{"formula": "monoclinic InTaO4(010) with a hexagonal TaSi2(10-11) overlayer", "xc": "r²SCAN+rVV10", "d_min (film–substrate) [Å]": 1.71, "interfacial dipole shift [eV]": 0.686}